Simulation summary

Crystal & Space group & Method & Remark & Net magnetic moment [μB/formula unit] \\
\hline
Fe$_{2}$MnNi$_{6}$Si$_{3}$O$_{16}$ & R3m, #160 & HSE06 & the magnetic order is undecided & 17.00 \\
molybdenum dinitride (MoN$_{2}$) & P6$_{3}$/mmc, #194 & r2SCAN & - & 0.00 \\
ZrTaSi & Pnma & PBEsol & - & 0.00 \\
YAlS3 & Ama2 & r2SCAN & - & 0.00 \\